Calculated properties

r2SCAN predicts that the (100) surface of LiGaCl4 (P21/c) (ending in Cl over GaCl) has a γ_surf of 0.10 J m-2. PET-OMat-S (machine-learned potential) predicts that the (101̄1) surface plane of Co₂AgSn₄ (R3̄m) (film 7.1 angstroms in thickness) has a γ_surf of 0.71 J m-2.